DFT results

compound, space group, system, method, result
Mg4ZnO5, Immm, -3% biaxial strain in the (010) plane, HSE06+BSE, binding energy of the lowest direct exciton 0.540 eV; refractive index at 589 nm with excitons 1.848
YMn2Si2, "I4/mmm, no. 139", "(100)-oriented surface, 5.8 Å thick", optB86b-vdW, work function 4.30 eV